First-principles data

[r²SCAN] MgTi3Rh4 (R-3m): bare conduction-electron plasma energy Ep = 3.67 eV, smallest eigenvalue of the unscreened plasma frequency tensor = 3.45 eV, lowest plasmon energy = 10.75 eV, solar absorptivity of the opaque material = 47 %, daylight transmittance of a 10 nm film = 23 %, spectral width of the hyperbolic regime = 0.00 eV
[HSE06 with spin–orbit coupling] ordered SnTe0.2S0.8 (C2/m): intrinsic Seebeck coefficient at 900 K with DOS scattering = 38 uV/K
[r²SCAN] La3AgAl3Sn2 (P-62m): ρ × λ (worst axis) = 36.9 ×10⁻¹⁶ Ω m²
[RPBE] Na2AgIn3(10-1) surface (Cm) (remark: relaxed again to a volume 13% larger than its try's): adsorption energy of atomic nitrogen at the GGA-RPBE level = 1.36 eV